First-principles data

cubic Ga6 Mo1 (Fm-3m, No. 225); SCAN+rVV10; ΔE_f 0.07 eV per atom
triclinic C17H14BrFO2S (P-1, No. 2); HSE; computed smallest direct band-gap energy E_g,dir 4.31 eV; computed SOC-corrected band gap 4.25 eV